Computed values

At the r²SCAN level, alumotantite (aluminum orthotantalate) shows a vibrational free energy (50 K) of 80 meV/atom, a vibrational free energy (100 K) of 80 meV/atom, a vibrational free energy (200 K) of 74 meV/atom, a vibrational free energy (298 K) of 62 meV/atom, a vibrational free energy (600 K) of -7 meV/atom and a vibrational free energy (1000 K) of -153 meV/atom.

At the r²SCAN level, Al2SbO6 [No. 136] shows a vibrational free energy (50 K) of 79 meV/atom, a vibrational free energy (100 K) of 78 meV/atom, a vibrational free energy (200 K) of 73 meV/atom, a vibrational free energy (298 K) of 62 meV/atom, a vibrational free energy (600 K) of -7 meV/atom and a vibrational free energy (1000 K) of -152 meV/atom.

At the r²SCAN level, BaSn4P6O24 [No. 148] shows a vibrational free energy (50 K) of 92 meV/atom, a vibrational free energy (100 K) of 90 meV/atom, a vibrational free energy (200 K) of 82 meV/atom, a vibrational free energy (298 K) of 68 meV/atom, a vibrational free energy (600 K) of -7 meV/atom and a vibrational free energy (1000 K) of -158 meV/atom.

At the r²SCAN+rVV10 level, indium sesquitelluride [No. 109] shows a vibrational free energy (50 K) of 16 meV/atom, a vibrational free energy (100 K) of 7 meV/atom, a vibrational free energy (200 K) of -26 meV/atom, a vibrational free energy (298 K) of -71 meV/atom, a vibrational free energy (600 K) of -254 meV/atom and a vibrational free energy (1000 K) of -556 meV/atom.

At the r²SCAN level, molybdenum dinitride [No. 194] shows a vibrational free energy (50 K) of 102 meV/atom, a vibrational free energy (100 K) of 101 meV/atom, a vibrational free energy (200 K) of 98 meV/atom, a vibrational free energy (298 K) of 90 meV/atom, a vibrational free energy (600 K) of 37 meV/atom and a vibrational free energy (1000 K) of -85 meV/atom.

At the r²SCAN level, KCdCO3F [No. 188] shows a vibrational free energy (50 K) of 77 meV/atom, a vibrational free energy (100 K) of 74 meV/atom, a vibrational free energy (200 K) of 59 meV/atom, a vibrational free energy (298 K) of 36 meV/atom, a vibrational free energy (600 K) of -69 meV/atom and a vibrational free energy (1000 K) of -260 meV/atom.

According to r²SCAN+rVV10, In4CdAs4S [No. 160] has a vibrational free energy (50 K) of 27 meV/atom, a vibrational free energy (100 K) of 21 meV/atom, a vibrational free energy (298 K) of -38 meV/atom, a vibrational free energy (600 K) of -187 meV/atom and a vibrational free energy (1000 K) of -446 meV/atom.

At the r²SCAN+rVV10 level, ZnCs3Cl5 [No. 140] shows a vibrational free energy (50 K) of 19 meV/atom, a vibrational free energy (100 K) of 11 meV/atom, a vibrational free energy (200 K) of -20 meV/atom, a vibrational free energy (298 K) of -62 meV/atom, a vibrational free energy (600 K) of -236 meV/atom and a vibrational free energy (1000 K) of -527 meV/atom.

According to r²SCAN+rVV10, Fe2CsSe3 [No. 63] has a vibrational free energy (50 K) of 26 meV/atom, a vibrational free energy (100 K) of 20 meV/atom, a vibrational free energy (200 K) of -5 meV/atom, a vibrational free energy (298 K) of -42 meV/atom, a vibrational free energy (600 K) of -195 meV/atom and a vibrational free energy (1000 K) of -459 meV/atom.

According to r²SCAN, Pt3Mg2O8 [No. 12] has a vibrational free energy (50 K) of 75 meV/atom, a vibrational free energy (100 K) of 73 meV/atom, a vibrational free energy (200 K) of 66 meV/atom, a vibrational free energy (298 K) of 53 meV/atom, a vibrational free energy (600 K) of -24 meV/atom and a vibrational free energy (1000 K) of -179 meV/atom.

According to r²SCAN, CuAuF6 [P21/c] has a vibrational free energy (50 K) of 48 meV/atom, a vibrational free energy (100 K) of 45 meV/atom, a vibrational free energy (200 K) of 32 meV/atom, a vibrational free energy (298 K) of 10 meV/atom, a vibrational free energy (600 K) of -98 meV/atom and a vibrational free energy (1000 K) of -299 meV/atom.